DFT results

At the r2SCAN+rVV10 level, BaPtSb in I41md shows an unscreened plasma frequency of 3.12 eV, a Fermi-surface rms average of v_F of 4.69 ×10⁵ m/s, a ρ_0 × λ of 24.7 ×10⁻¹⁶ Ω m², a lowest plasma frequency ω_p of 2.67 eV, a Drude plasma energy (maximum over directions) of 3.33 eV and a ρλ along the most favorable axis of 21.3 ×10⁻¹⁶ Ω m².